Simulation summary

Calculations on a substitutional Ni impurity at the Bi site (Ni_Bi) in Bi2O6S in C2/c with r2SCAN with HSE06 band edges (remark: further charges may be stable) yield a zero phonon line (electron capture at charge 0) of 2.82 eV, a relaxation energy (electron capture at charge 0) of 1.05 eV, a mean phonon energy (electron capture at charge 0) of 59 meV, a lower bound on the Huang Rhys factor (electron capture at charge 0) of 17.9, a classical barrier to nonradiative capture (electron capture at charge 0) of 0.74 eV and an emission peak if radiative (electron capture at charge 0) of 1.76 eV.
Calculations on N on O's site in Zr3TiO8 in I-42m (site 8i at 0.22 0.22 0.41) with r2SCAN with HSE06 band edges yield a zero phonon line (electron capture at charge 0) of 3.58 eV, a relaxation energy (electron capture at charge 0) of 1.20 eV, a mean phonon energy (electron capture at charge 0) of 55 meV, a lower bound on the Huang Rhys factor (electron capture at charge 0) of 21.6 and an emission peak if radiative (electron capture at charge 0) of 2.38 eV.
Calculations on a substitutional La impurity at the Ca site (La_Ca) in Li4CaB2O6 in Pnnm with r2SCAN with HSE06 band edges (remark: further charges may be stable) yield a zero phonon line (hole capture at charge -1) of 5.71 eV, a relaxation energy (hole capture at charge -1) of 2.03 eV, a mean phonon energy (hole capture at charge -1) of 91 meV, a classical barrier to nonradiative capture (hole capture at charge -1) of 1.67 eV, an emission peak if radiative (hole capture at charge -1) of 3.68 eV and an emission width at 300 K (hole capture at charge -1) of 1.04 eV.
With r2SCAN with HSE06 band edges, we obtain for interstitial Lu (Lu_i) in X1-Lu2SiO5 a zero phonon line (hole capture at charge +2) of 4.07 eV, a relaxation energy (hole capture at charge +2) of 1.30 eV, a mean phonon energy (hole capture at charge +2) of 51 meV, a classical barrier to nonradiative capture (hole capture at charge +2) of 1.48 eV, an emission peak if radiative (hole capture at charge +2) of 2.77 eV and an emission width at 300 K (hole capture at charge +2) of 0.70 eV.
With r2SCAN with HSE06 band edges, we obtain for Mg on Y's site in YScO3 in Ibca (site 8e at 0 0.25 0.04) (remark: further charges may be stable) a zero phonon line (electron capture at charge 0) of 4.37 eV, a relaxation energy (electron capture at charge 0) of 1.24 eV, a mean phonon energy (electron capture at charge 0) of 53 meV, a lower bound on the Huang Rhys factor (electron capture at charge 0) of 23.5, a classical barrier to nonradiative capture (electron capture at charge 0) of 1.97 eV and an emission peak if radiative (electron capture at charge 0) of 3.13 eV.
With r2SCAN with HSE06 band edges, we obtain for a substitutional Al impurity at the Hf site (Al_Hf) in Mg2HfO4 (magnesium hafnium oxide) in C2/m (remark: further charges may be stable) a zero phonon line (electron capture at charge 0) of 3.86 eV, a relaxation energy (electron capture at charge 0) of 1.57 eV, a mean phonon energy (electron capture at charge 0) of 54 meV, a lower bound on the Huang Rhys factor (electron capture at charge 0) of 29.1, a classical barrier to nonradiative capture (electron capture at charge 0) of 0.83 eV and an emission peak if radiative (electron capture at charge 0) of 2.29 eV.
Calculations on B vacancy in calcite-type ScBO3 in R-3c with r2SCAN with HSE06 band edges yield a zero phonon line (electron capture at charge -2) of 3.55 eV, a relaxation energy (electron capture at charge -2) of 1.16 eV, a mean phonon energy (electron capture at charge -2) of 63 meV, a lower bound on the Huang Rhys factor (electron capture at charge -2) of 18.4, a classical barrier to nonradiative capture (electron capture at charge -2) of 1.23 eV and an emission peak if radiative (electron capture at charge -2) of 2.39 eV.
Calculations on a substitutional N impurity at the O site (N_O) in Y3ScO6 (yttrium scandium oxide) in Cmc2_1 (at (0, 0.48, 0.83), Wyckoff 4a) with r2SCAN with HSE06 band edges yield a zero phonon line (electron capture at charge 0) of 3.30 eV, a relaxation energy (electron capture at charge 0) of 1.08 eV, a mean phonon energy (electron capture at charge 0) of 59 meV, a lower bound on the Huang Rhys factor (electron capture at charge 0) of 18.4 and an emission peak if radiative (electron capture at charge 0) of 2.22 eV.
Calculations on the Rh vacancy (V_Rh) in BiRhS (bismuth rhodium sulfide) in P2_13 with r2SCAN with HSE06 band edges (remark: further charges may be stable) yield a zero phonon line (hole capture at charge -2) of 0.58 eV, a relaxation energy (hole capture at charge -2) of 0.04 eV, an emission peak if radiative (hole capture at charge -2) of 0.54 eV and an emission width at 300 K (hole capture at charge -2) of 0.10 eV.
Calculations on Y-site Mn in strontium yttrium oxide in No. 63 with r2SCAN with HSE06 band edges (remark: further charges may be stable) yield a zero phonon line (electron capture at charge +1) of 2.76 eV, a relaxation energy (electron capture at charge +1) of 1.37 eV, a mean phonon energy (electron capture at charge +1) of 67 meV, a lower bound on the Huang Rhys factor (electron capture at charge +1) of 20.6, a classical barrier to nonradiative capture (electron capture at charge +1) of 0.35 eV and an emission peak if radiative (electron capture at charge +1) of 1.39 eV.
Calculations on a substitutional Co impurity at the Cu site (Co_Cu) in CdCu2GeTe3S in Cm with r2SCAN+rVV10 with HSE06 band edges (remark: further charges may be stable) yield a zero phonon line (electron capture at charge +1) of 0.38 eV, a relaxation energy (electron capture at charge +1) of 0.14 eV, a mean phonon energy (electron capture at charge +1) of 16 meV, a lower bound on the Huang Rhys factor (electron capture at charge +1) of 9.0, a classical barrier to nonradiative capture (electron capture at charge +1) of 0.10 eV and an emission peak if radiative (electron capture at charge +1) of 0.24 eV.
Calculations on the H vacancy (V_H) in Cs3B6H12Se4Br in P6_3mc (multiplicity 6, Wyckoff letter c, fractional position 0.43, 0.57, 0.8) with r2SCAN with HSE06 band edges yield a zero phonon line (electron capture at charge +1) of 3.49 eV, a relaxation energy (electron capture at charge +1) of 1.08 eV, a mean phonon energy (electron capture at charge +1) of 55 meV, a classical barrier to nonradiative capture (electron capture at charge +1) of 1.35 eV, an emission peak if radiative (electron capture at charge +1) of 2.41 eV and an emission width at 300 K (electron capture at charge +1) of 0.65 eV.
Calculations on the O vacancy (V_O) in Ruddlesden-Popper Al2La2SrO7 (2b site (0, 0, 0.5)) with r2SCAN with HSE06 band edges (remark: further charges may be stable) yield a zero phonon line (hole capture at charge +1) of 3.64 eV, a relaxation energy (hole capture at charge +1) of 1.25 eV, a mean phonon energy (hole capture at charge +1) of 62 meV, a lower bound on the Huang Rhys factor (hole capture at charge +1) of 20.0, a classical barrier to nonradiative capture (hole capture at charge +1) of 1.15 eV and an emission peak if radiative (hole capture at charge +1) of 2.39 eV.
With r2SCAN+rVV10 with HSE06 band edges, we obtain for O on Te's site in MgTe in F-43m a zero phonon line (hole capture at charge -1) of 2.84 eV, a relaxation energy (hole capture at charge -1) of 0.20 eV, a mean phonon energy (hole capture at charge -1) of 36 meV, a lower bound on the Huang Rhys factor (hole capture at charge -1) of 5.5, a classical barrier to nonradiative capture (hole capture at charge -1) of 8.75 eV and an emission peak if radiative (hole capture at charge -1) of 2.64 eV.
Calculations on Al on Si's site in Ca3Al2Si3O12 in Ia-3d with r2SCAN with HSE06 band edges (remark: further charges may be stable) yield a zero phonon line (electron capture at charge 0) of 5.32 eV, a relaxation energy (electron capture at charge 0) of 1.34 eV, a mean phonon energy (electron capture at charge 0) of 70 meV, a lower bound on the Huang Rhys factor (electron capture at charge 0) of 19.1, a classical barrier to nonradiative capture (electron capture at charge 0) of 2.96 eV and an emission peak if radiative (electron capture at charge 0) of 3.98 eV.
With r2SCAN with HSE06 band edges, we obtain for a substitutional Pb impurity at the Bi site (Pb_Bi) in sillenite-type Bi12SiO20 (remark: further charges may be stable) a zero phonon line (electron capture at charge 0) of 2.79 eV, a relaxation energy (electron capture at charge 0) of 0.79 eV, a mean phonon energy (electron capture at charge 0) of 48 meV, a classical barrier to nonradiative capture (electron capture at charge 0) of 1.26 eV, an emission peak if radiative (electron capture at charge 0) of 1.99 eV and an emission width at 300 K (electron capture at charge 0) of 0.54 eV.
Calculations on Ga on Ge's site in SrGa2Ge2O8 in P21/c (site 4e at 0.06 0.08 0.74) with r2SCAN with HSE06 band edges yield a zero phonon line (electron capture at charge 0) of 3.09 eV, a relaxation energy (electron capture at charge 0) of 1.24 eV, a mean phonon energy (electron capture at charge 0) of 53 meV, a lower bound on the Huang Rhys factor (electron capture at charge 0) of 23.5, a classical barrier to nonradiative capture (electron capture at charge 0) of 0.69 eV and an emission peak if radiative (electron capture at charge 0) of 1.85 eV.
Calculations on a Ni interstitial defect (Ni_i) in 2H-WS2 with DFT-HSE06 (remark: further charges may be stable) yield a zero phonon line (electron capture at charge +1) of 1.14 eV, a relaxation energy (electron capture at charge +1) of 0.16 eV, a mean phonon energy (electron capture at charge +1) of 38 meV, a lower bound on the Huang Rhys factor (electron capture at charge +1) of 4.1, a classical barrier to nonradiative capture (electron capture at charge +1) of 1.55 eV and an emission peak if radiative (electron capture at charge +1) of 0.98 eV.
With r2SCAN with HSE06 band edges, we obtain for the O vacancy (V_O) in pseudowollastonite (CaSiO3) in C2/c (8f site, fractional coordinates 0.15, 0.15, 0.19) (remark: further charges may be stable) a zero phonon line (electron capture at charge +1) of 3.50 eV, a relaxation energy (electron capture at charge +1) of 1.59 eV, a mean phonon energy (electron capture at charge +1) of 72 meV, a lower bound on the Huang Rhys factor (electron capture at charge +1) of 22.1, a classical barrier to nonradiative capture (electron capture at charge +1) of 0.58 eV and an emission peak if radiative (electron capture at charge +1) of 1.91 eV.
Calculations on the O vacancy (V_O) in Bi3InO6 (bismuth indium oxide) in R-3 (18f site, fractional coordinates 0.06, 0.2, 0.39) with r2SCAN with HSE06 band edges (remark: further charges may be stable) yield a zero phonon line (hole capture at charge 0) of 1.76 eV, a relaxation energy (hole capture at charge 0) of 0.75 eV, a mean phonon energy (hole capture at charge 0) of 38 meV, a classical barrier to nonradiative capture (hole capture at charge 0) of 0.34 eV, an emission peak if radiative (hole capture at charge 0) of 1.01 eV and an emission width at 300 K (hole capture at charge 0) of 0.50 eV.
Calculations on a substitutional Si impurity at the As site (Si_As) in Sr3As4 (strontium arsenide) in Fdd2 (16b site (0.09, 0.5, 0.0)) with r2SCAN+rVV10 with HSE06 band edges yield a zero phonon line (hole capture at charge -1) of 0.62 eV, a relaxation energy (hole capture at charge -1) of 0.21 eV, a mean phonon energy (hole capture at charge -1) of 23 meV, a lower bound on the Huang Rhys factor (hole capture at charge -1) of 9.4, a classical barrier to nonradiative capture (hole capture at charge -1) of 0.20 eV and an emission peak if radiative (hole capture at charge -1) of 0.41 eV.
Calculations on a substitutional Pb impurity at the Bi site (Pb_Bi) in rhombohedral double perovskite BiBa2SbO6 with r2SCAN with HSE06 band edges yield a zero phonon line (electron capture at charge 0) of 1.93 eV, a relaxation energy (electron capture at charge 0) of 0.65 eV, a mean phonon energy (electron capture at charge 0) of 68 meV, a lower bound on the Huang Rhys factor (electron capture at charge 0) of 9.6 and an emission peak if radiative (electron capture at charge 0) of 1.28 eV.
Calculations on a substitutional S impurity at the Cl site (S_Cl) in TaI2Cl2 in Immm with r2SCAN+rVV10 with HSE06 band edges yield a zero phonon line (hole capture at charge -1) of 1.16 eV, a relaxation energy (hole capture at charge -1) of 0.39 eV, a mean phonon energy (hole capture at charge -1) of 19 meV, a lower bound on the Huang Rhys factor (hole capture at charge -1) of 21.1, a classical barrier to nonradiative capture (hole capture at charge -1) of 0.38 eV and an emission peak if radiative (hole capture at charge -1) of 0.77 eV.
With DFT-HSE06, we obtain for the N vacancy (V_N) in SiC2N4 in Pn-3m (remark: The perfect crystal gains by a distortion that a defect or a carrier set off in another calculation, so it is probably unstable at 0 K, and these numbers are for the undistorted form; From another starting structure this defect rearranged the whole cell, so a lower form exists, its energies are upper limits, and its levels may be wrong) a zero phonon line (hole capture at charge 0) of 3.01 eV, a relaxation energy (hole capture at charge 0) of 1.63 eV, a mean phonon energy (hole capture at charge 0) of 133 meV, a lower bound on the Huang Rhys factor (hole capture at charge 0) of 12.3, a classical barrier to nonradiative capture (hole capture at charge 0) of 0.29 eV and an emission peak if radiative (hole capture at charge 0) of 1.38 eV.